crystal  symmetry  experimental value  functional  remark  result
silicon dichloride  C2/c  -  r²SCAN+rVV10  -  energy above hull 92 meV/atom; cohesive energy 3.64 eV/atom; density 1.89 g/cm³
PdSeBr3  C2/c  -  r²SCAN+rVV10  -  energy above hull 59 meV/atom; cohesive energy 2.57 eV/atom; density 4.51 g/cm³
TlZnInF6  Imma  -  r2SCAN  -  energy above hull 24 meV/atom; cohesive energy 3.79 eV/atom; density 5.31 g/cm³; formation energy with spin-orbit coupling -2.519 eV/atom
Ba2Mg2B2TeO10  Cmce  -  r2SCAN  -  energy above hull 0.0 meV/atom; cohesive energy 5.61 eV/atom; density 5.04 g/cm³; formation energy with spin-orbit coupling -2.635 eV/atom
Rb2PbSeS2  P-1  -  r²SCAN+rVV10  -  energy above hull 74 meV/atom; cohesive energy 3.17 eV/atom; density 4.23 g/cm³; formation energy with spin-orbit coupling -0.877 eV/atom
Rb3La2PrTe6  C2/m  -  r²SCAN+rVV10  4f levels left out  energy above hull 0.0 meV/atom; density 4.97 g/cm³
Ce2Te7O17Br2  P2/c  -  r2SCAN  -  energy above hull 0.0 meV/atom; cohesive energy 4.27 eV/atom; density 5.25 g/cm³; formation energy with spin-orbit coupling -1.583 eV/atom
C10H14Cl6N4Sn  P-1  -  r²SCAN+rVV10  -  energy above hull 147 meV/atom; cohesive energy 4.41 eV/atom; density 2.01 g/cm³; formation energy with spin-orbit coupling -0.404 eV/atom
LiBaCrF6  P21/c  -  r²SCAN+U  -  energy above hull 3 meV/atom; density 4.28 g/cm³
Ag2InAlSe4  I-4  -  r²SCAN+rVV10  -  energy above hull 1 meV/atom; cohesive energy 3.55 eV/atom; density 5.40 g/cm³
terbium oxyhydroxide  P21/m  density 6980 kg/m³, or 6.98 g/cm³ (monoclinic)  r2SCAN  4f levels left out  energy above hull 0.0 meV/atom; density 7.11 g/cm³
Ra2LuO3Cl  P4/nmm  -  r2SCAN  -  energy above hull 0.0 meV/atom; cohesive energy 5.62 eV/atom; density 8.01 g/cm³; formation energy with spin-orbit coupling -3.177 eV/atom
Bi(TeO3)F  Pca21  -  r2SCAN  -  energy above hull 0.0 meV/atom; cohesive energy 3.84 eV/atom; density 7.35 g/cm³; formation energy with spin-orbit coupling -1.415 eV/atom
Sr2ZnBi2  Pbcm  -  r²SCAN+rVV10  -  energy above hull 0.0 meV/atom; cohesive energy 3.00 eV/atom; density 6.55 g/cm³; formation energy with spin-orbit coupling -0.845 eV/atom
KCa2(HPO4)(H2PO4)3·2H2O  P1  -  r2SCAN  -  energy above hull 1 meV/atom; cohesive energy 4.63 eV/atom; density 2.37 g/cm³
In2CrPuO8  Cmmm  -  r²SCAN+U  -  energy above hull 127 meV/atom; density 7.33 g/cm³
Na2CaV4O12  P4/nbm  -  r2SCAN  -  energy above hull 0.0 meV/atom; cohesive energy 5.66 eV/atom; density 3.02 g/cm³
Sr6Mg7H26  C2/m  -  r2SCAN  -  energy above hull 3 meV/atom; cohesive energy 2.61 eV/atom; density 2.60 g/cm³
Nb4Rh5Bi5  I-4  -  r2SCAN  -  energy above hull 0.0 meV/atom; cohesive energy 4.92 eV/atom; density 10.47 g/cm³; formation energy with spin-orbit coupling -0.274 eV/atom
K3Ac2PuSe6  C2/m  -  r²SCAN+rVV10  -  energy above hull 8 meV/atom; cohesive energy 4.53 eV/atom; density 5.46 g/cm³; formation energy with spin-orbit coupling -1.993 eV/atom
FeAu2InO6  C2/c  -  r²SCAN+U  -  energy above hull 70 meV/atom; density 9.05 g/cm³; formation energy with spin-orbit coupling -0.995 eV/atom
HoPaSi2O8  I-4m2  -  r2SCAN  4f levels left out  energy above hull 0.0 meV/atom; density 6.58 g/cm³
Ba3Cu2Cd2Sb4  P-3m1  -  r²SCAN+rVV10  -  energy above hull 31 meV/atom; cohesive energy 3.37 eV/atom; density 6.26 g/cm³; formation energy with spin-orbit coupling -0.759 eV/atom
Pb3Se2S  Immm  -  r²SCAN+rVV10  -  energy above hull 6 meV/atom; cohesive energy 3.63 eV/atom; density 8.01 g/cm³; formation energy with spin-orbit coupling -0.555 eV/atom
C5H4O3  P21/c  -  r²SCAN+rVV10  -  energy above hull 250 meV/atom; cohesive energy 5.16 eV/atom; density 1.65 g/cm³
LiHgAs  Fddd  -  r2SCAN  -  energy above hull 0.0 meV/atom; cohesive energy 2.03 eV/atom; density 6.58 g/cm³; formation energy with spin-orbit coupling -0.405 eV/atom
PrP3O9·3H2O  P-6  density 2.988 g/cm³ (calculated from measured unit cell, X-ray)  r2SCAN  4f levels left out  energy above hull 30 meV/atom; density 3.03 g/cm³
RbBrF2  P63/mmc  -  r2SCAN  -  energy above hull 0.0 meV/atom; cohesive energy 2.83 eV/atom; density 3.13 g/cm³
Cu2RhTeO6  P-1  -  r²SCAN+U  -  energy above hull 111 meV/atom; density 6.10 g/cm³; formation energy with spin-orbit coupling -0.881 eV/atom
Cs2SrPu2O7  Aem2  -  r²SCAN+U  -  energy above hull 21 meV/atom; density 7.19 g/cm³
Fr2NiVS4  Fddd  -  r²SCAN+rVV10  -  energy above hull 0.0 meV/atom; density 4.84 g/cm³; formation energy with spin-orbit coupling -1.200 eV/atom
Rb2Ag2HfSe4  C222  -  r²SCAN+rVV10  -  energy above hull 0.0 meV/atom; cohesive energy 3.94 eV/atom; density 5.54 g/cm³; formation energy with spin-orbit coupling -1.109 eV/atom